Computed values

According to r2SCAN, CoMn$_{4}$Sb$_{4}$ (Pmm2, no. 25) has a maximum local magnetic moment of 3.90 Bohr magnetons, a saturation magnetisation μ_0M_s of 1.06 T, an absolute spin polarisation at the Fermi level of 2 % and a ferromagnetic stabilization energy relative to the lowest competing magnetic order of 54.3 meV per magnetic atom.